compound & symmetry & system & functional & result \\
\hline
Tl$_{3}$SbBr$_{6}$ & P4$_{2}$/m, No. 84 & - & r²SCAN+rVV10 shifted to the HSE06 gap & refractive index perpendicular to the c axis at 589 nm 2.63; real part of the refractive index for E ∥ c at 589 nm 2.57 \\
Ca2CuTaO6 & P21/m & - & r2SCAN & formation energy -2.60 eV per atom \\
Cs$_{3}$Li$_{2}$Br$_{3}$Cl$_{2}$ & I4/mmm, No. 139 & - & r²SCAN+rVV10 & energy above the ground-state hull 36 meV per atom; cohesive energy 3.31 eV per atom; ρ$_{calc}$ 3.60 g/cm^3 \\
claudetite (arsenic trioxide) & P2$_{1}$/c, No. 14 & at T = 300 K & r²SCAN+rVV10 & median mean free path of heat-carrying phonons 12 nm; median speed of heat-carrying phonons 1.8 km s⁻¹; median phonon lifetime (heat-carrying modes) 6.3 ps \\
NbTa$_{2}$W$_{8}$ & C2/m, No. 12 & - & r2SCAN & D(E) averaged from about 0.4 eV below to about 0.4 eV above E$_{F}$ 0.406 states/eV per atom; G$_{VRH}$ 126.1 GPa; Hill-averaged Young's modulus 329.5 GPa; Poisson's ratio ν$_{H}$ in the Hill approximation 0.307; polycrystalline longitudinal sound velocity 5.045 km s⁻¹; aggregate shear-wave velocity V$_{S}$ 2.665 km s⁻¹ \\
YbRh$_{2}$SiP & I4mm, No. 107 & - & r2SCAN & interband ε$_{2}$ at 0.5 eV 67; interband ε$_{2}$ at 0.75 eV 45; interband ε$_{2}$ at 1 eV 34; interband ε$_{2}$ at 1.25 eV 27; interband ε$_{2}$ at 1.5 eV 18; interband ε$_{2}$ at 2 eV 16 \\
Br1 I2 Li2 Rb1 & Pnma & - & a symmetry test for polarity (on r²SCAN+rVV10's structure) & ideal polarisation reversal field 0 MV/cm \\
SrCaZnSn & F$\bar{4}$3m, No. 216 & - & r2SCAN & CIELAB lightness 78; CIELAB red-green coordinate a* 8; CIELAB yellow-blue coordinate b* -5; CIELAB chroma C* 9 \\
CsNa$_{2}$Gd$_{2}$(BO$_{3}$)(PO$_{4}$)$_{2}$ & Cmcm, No. 63 & - & r2SCAN & electric field gradient V$_{zz}$ at B 2.59 ×10²¹ V/m²; asymmetry parameter of the electric field gradient at B 0.05; magnitude of C$_{Q}$(B) 2.55 MHz; highest nuclear quadrupole resonance frequency of boron 1.27 MHz; electric field gradient V$_{zz}$ at P 0.69 ×10²¹ V/m²; asymmetry parameter of the electric field gradient at P 0.82 \\
bismuth gallium titanium sulfide BiGaTi2S6 & P21/m & - & r2SCAN & absolute value of the spin moment μ$_{S}$ at the Ti site (SOC included) 0.73 Bohr magnetons; net spin moment with SOC 1.98 μB per formula unit \\
NiAs-type IrSn & - & - & HSE06 & softest optical mode frequency at q = 0 (negative if unstable) 106.9 cm⁻¹ \\
strontium nickel rhenium oxide SrNiReO6 & C2 & - & r²SCAN+U & energy above the ground-state hull 87 meV per atom; ρ$_{calc}$ 5.94 g/cm^3; formation energy with SOC -1.971 eV per atom \\